Computed values

## CaAgBiTe3 (R3m)
r2SCAN+rVV10 results
cell volume (hexagonal axes, 18 atoms): 581.2 Å³

## farringtonite magnesium phosphate
r2SCAN meta-GGA results
cell volume: 316.9 Å³
number of formula units Z: 2